## CaTiRhAgBi3 [Pmm2]
r2SCAN results
cell volume (70 atoms): 1702 Å³

## LiAg3Te [P4/nmm]
r2SCAN+rVV10 results
cell volume: 205.6 Å³
number of atoms in the cell: 10
volume per atom: 20.56 Å³

## MnFeCo3Ni3 [R-3m]
MEAM (force field) results
cell volume (hexagonal axes): 269.9 Å³
number of formula units Z: 3

## Ta2SiGe [P2/m]
PBEsol results
cell volume: 63.67 Å³
number of formula units Z: 1
volume per atom: 15.92 Å³

## Zn2VN3 [Cmc21]
r2SCAN+D4 results
cell volume: 272.2 Å³
number of atoms in the cell: 24

## CuPdAu7 [P-31m]
PBEsol results
cell volume (Z = 2): 295.7 Å³

## CdO (cadmium oxide) [P63/m]
GAM results
cell volume (12 atoms): 253.6 Å³

## HoPtSi [Pnma]
r2SCAN results
cell volume: 219.6 Å³
number of formula units Z: 4
volume per atom: 18.30 Å³

## epsilon-Fe2N-type ditungsten carbide
r2SCAN results
cell volume: 112.2 Å³
number of formula units Z: 3

## orthorhombic iron disulfide
PBEsol results
cell volume: 78.65 Å³
number of atoms in the cell: 6
volume per atom: 13.11 Å³

## CuMgZnTe3 [P-1]
r2SCAN+rVV10 results
cell volume (24 atoms): 644.9 Å³
volume per atom: 26.87 Å³

## LiCo6B4 [P-6m2]
PBE results
cell volume (11 atoms): 94.95 Å³

## Cs3Th2PuSe6 [C2/m]
r2SCAN+rVV10 results
cell volume (24 atoms): 809.3 Å³

## HfSnO4 [I-4]
PBE results
cell volume (Z = 2): 356.0 Å³

## Li5IrO4 [C2/m]
MACE-MPA-0 (machine-learned potential) results
cell volume (Z = 2): 211.0 Å³

## ScLiSn [F-43m]
PBEsol results
cell volume: 242.9 Å³
number of formula units Z: 4

## Cu5InF8 [I-4]
HSE06 results
cell volume: 371.7 Å³
number of atoms in the cell: 28

## LiCrS2 [P-3m1]
PET-OMat-S (machine-learned potential) results
remark: not the ground state
cell volume (4 atoms): 63.41 Å³

## CdGa2SnP4 [I-4]
r2SCAN results
cell volume (Z = 2): 362.9 Å³
volume per atom: 22.68 Å³

## Cs2AgInI6 [Fm-3m]
PBEsol results
cell volume: 1604 Å³
number of atoms in the cell: 40

## LiBiTe2 [P-3m1]
rev-vdW-DF2 results
cell volume (4 atoms): 117.2 Å³

## TlLaHgTe3 [Cmcm]
r2SCAN+rVV10 results
cell volume: 823.4 Å³
number of formula units Z: 4

## Al4PN3 [P-43m]
PET-MAD-S 1.6 (machine-learned potential) results
cell volume: 100.8 Å³
number of atoms in the cell: 8

## ScGeB [Cmcm]
r2SCAN results
cell volume (12 atoms): 171.2 Å³

## L12 ZrRh3 [Pm-3m]
LAK results
cell volume (Z = 1): 63.76 Å³

## C-type yttrium oxide
PBEsol, at 300 K with vibrations, on the crystal relaxed again in that results
cell volume: 1183 Å³
number of formula units Z: 16

## fluorite-type cobalt disilicide
r2SCAN results
cell volume: 150.1 Å³
number of formula units Z: 4

## Ti2InAl3 [Cmmm]
LDA results
cell volume: 193.6 Å³
number of atoms in the cell: 12

## ordered SnZr0.5Hf0.5O3 [Pmm2]
optB88-vdW results
cell volume (10 atoms): 145.7 Å³
volume per atom: 14.57 Å³

## InAlP2 [P3m1]
PBE results
cell volume: 282.4 Å³
number of formula units Z: 3

## PtCo4Pd [P3m1]
EAM (force field) results
cell volume: 75.03 Å³
number of formula units Z: 1
volume per atom: 12.51 Å³

## LiAlSiGeO6 [P2]
r2SCAN results
cell volume: 138.6 Å³
number of formula units Z: 1